DFT results

Within GGA-PBEsol, Ag2 Ba1 P2 Sr1 (P-3m1, trigonal) is found to have a unit cell volume of 142.5 Å³, a number of formula units Z of 1 and a volume per atom of 23.75 Å³.